1. hcp scandium [P6₃/mmc, no. 194]: PET-MAD-S 1.6 (machine-learned potential) cell volume V 50.46 Å³, number of atoms in the cell 2, volume per atom 25.23 Å³
2. MgSO₃·5H₂O [P1, no. 1]: r2SCAN+rVV10 cell volume V 161.6 Å³, number of atoms in the cell 20, volume per atom 8.080 Å³
3. hP12-tungsten diboride [P6₃/mmc, no. 194]: r2SCAN+rVV10 cell volume V (Z = 4) 109.1 Å³, volume per atom 9.090 Å³
4. SrCu₂As₂ [P4/nmm, no. 129]: SevenNet-l3i5 (machine-learned potential) cell volume V 191.0 Å³, number of atoms in the cell 10
5. CsCu3Se3 [Pm-3n]: DFT-r2SCAN cell volume V 318.4 Å³, number of formula units Z 2
6. C2H18MgN2O12S2 [P-1]: r2SCAN+rVV10 cell volume V (Z = 1) 304.1 Å³, volume per atom 8.220 Å³
7. rock salt cesium bromide: DFT-PBE cell volume V (8 atoms) 403.2 Å³, volume per atom 50.39 Å³
8. wurtzite CdS [P63mc]: SevenNet-0+D3(BJ) (machine-learned potential) cell volume V (4 atoms) 101.3 Å³